{"compound": "cubic AgMg2Pt", "space_group": "#225", "system": "compare: mixture", "method": "RPBE against the same mixture relaxed again", "E_RPBE(compound) − E_RPBE(competing-phase mixture) [meV per atom]": -11}